First-principles data

## Mg₃Al in Pm-3m, cubic
PBE+U results
unit cell volume: 84.28 Å³
number of formula units Z: 1
volume per atom: 21.07 Å³

## Fe₂BO₄ in Fd-3m, cubic
r2SCAN+U results
unit cell volume (56 atoms): 481.0 Å³

## Zn₂PbO₄ in Cmmm, orthorhombic
HSE06 hybrid DFT results
unit cell volume: 176.2 Å³
number of atoms in the cell: 14

## LiCa₂AsO in P4/mmm, tetragonal
MACE-MPA-0 (machine-learned potential) results
unit cell volume (5 atoms): 91.30 Å³
volume per atom: 18.26 Å³

## Ca₂BiBr in R-3m, rhombohedral
r2SCAN meta-GGA results
unit-cell volume (hexagonal axes): 396.1 Å³
number of formula units Z: 3
volume per atom: 33.01 Å³

## cubic perovskite LiWO₃ in Pm-3m, cubic
PET-MAD-S 1.6 (machine-learned potential) results
conventional cell volume: 57.70 Å³
number of formula units Z: 1

## CaSe₂ in I4/mmm, tetragonal
DFT-LDA results
unit cell volume: 143.7 Å³
number of formula units Z: 2
volume per atom: 23.94 Å³

## C₆H₂O₂Cl₄·3H₂O in P-1, triclinic
r2SCAN+rVV10 results
unit-cell volume (Z = 2): 510.6 Å³

## downeyite (selenium dioxide)
r2SCAN+rVV10 results
volume of the conventional unit cell: 347.5 Å³
number of atoms in the cell: 24

## sodium triborate in Cm, monoclinic
r2SCAN+rVV10 results
unit-cell volume: 464.8 Å³
number of atoms in the cell: 36

## Ag2ClF in P4/mmm
AM05 results
unit cell volume: 70.78 Å³
number of atoms in the cell: 4
volume per atom: 17.70 Å³

## InAuSb2 in R3m
PET-OMat-S (machine-learned potential) results
volume of the conventional unit cell (hexagonal axes, 12 atoms): 395.4 Å³

## CaRhGa₃ in I4mm, tetragonal
DFT (PBEsol) results
unit cell volume (10 atoms): 187.5 Å³

## germanium tetrafluoride in C2/c, monoclinic
rVV10 results
unit cell volume: 285.5 Å³
number of formula units Z: 4

## Na4Mg(SCN)6 in P-31c
r2SCAN meta-GGA results
unit cell volume: 888.3 Å³
number of formula units Z: 2

## BaLa₅Ga₃ in Pnma, orthorhombic
r2SCAN meta-GGA results
cell volume (Z = 4): 1100 Å³

## Cs₂TiPAs in Immm, orthorhombic
SevenNet-l3i5 (machine-learned potential) results
volume of the unit cell: 463.4 Å³
number of atoms in the cell: 10
volume per atom: 46.34 Å³

## monoclinic SrBiO₃
r2SCAN+rVV10 results
unit cell volume (Z = 4): 306.4 Å³

## ZrAuCu in P-6m2
DFT-LDA results
unit cell volume (3 atoms): 47.71 Å³

## CsCl-type iron monosilicide
DFT (PBEsol) results
conventional cell volume: 20.42 Å³
number of atoms in the cell: 2

## Sr₂AgAuAs₂ in P-6m2, hexagonal
DFT (PBE) results
unit-cell volume (6 atoms): 153.3 Å³

## Mg₃STe₂ in Imm2, orthorhombic
r2SCAN meta-GGA results
cell volume V (Z = 2): 354.2 Å³
volume per atom: 29.52 Å³

## SbInO₃ in Pnma, orthorhombic
DFT-LDA results
conventional cell volume (Z = 4): 262.4 Å³

## OsRuP₄ in P2/m, monoclinic
r2SCAN meta-GGA results
unit cell volume (Z = 1): 88.09 Å³